Cu<sub>2</sub>GaAl<sub>3</sub> (P-4m2), (100) surface, outermost layer a half-occupied layer of CuGaAl, subsurface CuAl<sub>2</sub> by DFT-r2SCAN → WF 4.43 eV
YPd<sub>2</sub>Zn (P6<sub>3</sub>/mmc) by DFT-r2SCAN → principal EFG component V<sub>zz</sub> at the Zn site 6.41 ×10²¹ V/m², asymmetry parameter η of the Zn EFG tensor 0.00, abs(C<sub>Q</sub>) for Zn 18.9 MHz, highest ν<sub>NQR</sub>(Zn) 5.68 MHz
La<sub>2</sub>Ni<sub>3</sub>IrGe<sub>4</sub> (P-4m2) by DFT-r2SCAN → DOS at the Fermi level (SOC included) 0.49 per eV per atom
Hf<sub>2</sub>Ti<sub>2</sub>N<sub>3</sub> (P-1), Ti<sub>i</sub><sup>0</sup>, vs. pure elements, 35 atoms/cell by DFT-HSE06 (remark: doubtful: it includes the strain energy of another functional's geometry) → E<sub>f</sub> 6.33 eV
C<sub>13</sub>H<sub>14</sub>N<sub>3</sub>O<sub>4</sub>P (C2) by r2SCAN+SOC → valence-band spin splitting Δ<sub>v</sub> 0.00 meV, conduction-band spin splitting 0.00 meV
wurtzite AlN, Li<sub>Al</sub> by DFT-HSE06 (remark: shallow levels aren't counted) → maximum stable charge 1 e, most negative thermodynamically stable charge state -2 e
VSn<sub>4</sub>S<sub>10</sub> (P-3m1) by rMS-RPBEl (remark: doubtful: it includes the strain energy of another functional's geometry) → formation energy from the elements -0.34 eV/atom
PtSnSe<sub>4</sub> (C2/m) by r2SCAN+SOC (remark: The undoped crystal's own electrons and holes change the coefficient by 10 μV/K or more up to 10¹⁹ per cm³ at 900 K, and the second set's often at heavier doping and lower temperature too. Those values hang on the gap, and on giving electrons and holes the same relaxation time. r2SCAN usually makes a gap too narrow. HSE06 gives these bands a gap of 0.99 eV) → intrinsic thermopower at 600 K with a scattering rate proportional to the density of states 560 μV/K, intrinsic thermopower at 900 K with a scattering rate proportional to the density of states 380 μV/K
elpasolite Cs<sub>2</sub>NaErCl<sub>6</sub>, Er<sub>i</sub>, under the most favorable growth conditions for the defect by r2SCAN+rVV10 with HSE06 band edges → E<sub>f</sub>(q = +1, E<sub>F</sub> = E<sub>VBM</sub>) -1.34 eV, E<sub>f</sub>(q = 0, E<sub>F</sub> = E<sub>VBM</sub>) 4.08 eV, E<sub>f</sub>(q = -1, E<sub>F</sub> = E<sub>VBM</sub>) 10.26 eV
ZrAu<sub>2</sub> (P6/mmm) by DFT-r2SCAN → cell volume per atom 18.5 Å³/atom
YScCu<sub>2</sub>As<sub>4</sub> (P4mm) by DFT-r2SCAN → B<sub>0</sub> 99 GPa
Hf<sub>2</sub>TaTe<sub>6</sub> (C2/m) by r2SCAN+D3(BJ) → B<sub>0</sub> 28 GPa
monoclinic CsKCoCl4 (P21/m) by r2SCAN+U+rVV10 → formation energy from the elements -1.78 eV/atom
Nb<sub>4</sub>Au<sub>2</sub>CN (P-3m1) by DFT-r2SCAN → intensity reflection coefficient at 450 nm 56 %, intensity reflection coefficient at 550 nm 54 %, intensity reflection coefficient at 633 nm 54 %, intensity reflection coefficient at 650 nm 54 %
Zr<sub>3</sub>RhGa<sub>5</sub> (P31m), V<sub>Ga</sub><sup>0</sup> (9-fold site), vs. pure elements, 27 atoms/cell by DFT-PBEsol → E<sub>f</sub> 1.74 eV
Li<sub>2</sub>SeI<sub>6</sub> (R-3) by r2SCAN shifted to the HSE06 gap+SOC → calculated absorption edge offset above E<sub>g</sub> 0.06 eV, direct absorption onset at α = 10 μm⁻¹ 2.19 eV, direct-transition absorption coefficient α(589 nm) 4.8 per μm, ideal solar cell efficiency for a 0.5 μm thick absorber with direct absorption only 20.2 %